| Formula | Space group | System | Functional | Remark | Result |
|---|---|---|---|---|---|
| film of rock-salt KF(100) on tetragonal BaTiO3(100) | - | - | r2SCAN+rVV10 | - | work of separation 0.74 J/m²; shortest distance across 2.00 Å; interface dipole -2.98 eV |
| Mg3MoPd12 | P4/mmm | - | r2SCAN meta-GGA | - | absorption of a small sphere in water (400 to 700 nm) 13 μm²/μm³; absorption of a small sphere in water (700 to 1350 nm) 3.6 μm²/μm³ |
| BiCuS3Sr | P21/m, No. 11 | - | r2SCAN meta-GGA | - | bulk over shear modulus 1.96; longitudinal sound speed 4.18 km/s; transverse sound speed 2.30 km/s; mean sound speed 2.56 km/s; Debye temperature 266 K; minimum lattice thermal conductivity 0.59 W/(m K) |
| Pt3V | Pm-3m, No. 221 | uniaxial [001] strain of -1.5% | r2SCAN+rVV10 | doubtful | mean Fermi velocity 2.925 10⁵ m/s |
| Mg3HfCu8 | P3m1 | (0001) surface | r2SCAN meta-GGA | - | surface energy 1.4 J/m2 |
| C4W9 | R32, No. 155 | (01-11) surface | r2SCAN meta-GGA | - | surface energy 3.0 J/m2 |
| Ag9Al5In | R3, No. 146 | - | r2SCAN+rVV10 | doubtful | density of states within about 0.4 eV of the Fermi level 0.253 states/eV per atom |
| Cl8Li2PaSn | P-1, No. 2 | - | r2SCAN+rVV10 | - | distance to the next valence band of its spin 1.54 eV; distance to the valence top of the other spin 1.54 eV |